{"compound": "calcium iridium phosphide CaIrP", "space_group": "Pmc21", "method": "r²SCAN", "E_hull [meV per atom]": 60, "E_coh [eV atom⁻¹]": 5.27, "electronic DOS g(EF) [per eV per atom]": 0.51, "band value of the electronic specific heat coefficient [mJ/(mol K²)]": 3.57, "D_calc [g/cc]": 7.52, "formation energy with SOC [eV atom⁻¹]": -1.062}
{"compound": "calcium scandium osmium oxide CaScOsO6", "space_group": "P-31c", "method": "r²SCAN", "E_hull [meV per atom]": 42, "E_coh [eV atom⁻¹]": 5.81, "electronic DOS g(EF) [per eV per atom]": 0.33, "band value of the electronic specific heat coefficient [mJ/(mol K²)]": 6.93, "D_calc [g/cc]": 5.25, "formation energy with SOC [eV atom⁻¹]": -2.337}
{"compound": "Nb4MoMn intermetallic", "space_group": "P4/mmm", "method": "r²SCAN", "E_hull [meV per atom]": 47, "E_coh [eV atom⁻¹]": 5.78, "electronic DOS g(EF) [per eV per atom]": 0.59, "band value of the electronic specific heat coefficient [mJ/(mol K²)]": 8.40, "D_calc [g/cc]": 8.84}
{"compound": "NbFeNi2 intermetallic", "space_group": "I4/mmm", "method": "r²SCAN", "E_hull [meV per atom]": 70, "E_coh [eV atom⁻¹]": 5.23, "electronic DOS g(EF) [per eV per atom]": 0.61, "band value of the electronic specific heat coefficient [mJ/(mol K²)]": 5.76, "D_calc [g/cc]": 8.88}